First-principles data

ordered Sr0.5Ca1.5AlSi3 (space group P-3m1) | anisotropic Eliashberg theory in r2SCAN | superconducting temperature by anisotropic Eliashberg theory in r2SCAN 3.5 K